Computed values

compound  symmetry  method  result
SrSeO4  P21/c  r2SCAN+rVV10  unit cell volume 343.0 Å³; number of formula units Z 4
CdAt2  I-42d  r2SCAN+SOC  unit cell volume (12 atoms) 559.0 Å³